{"compound": "CaAg2F8 (calcium silver fluoride)", "space_group": "C2/c", "method": "DFT (r2SCAN)", "hole mass (along b) [m_e]": 15, "hole mass (along a) [m_e]": 41}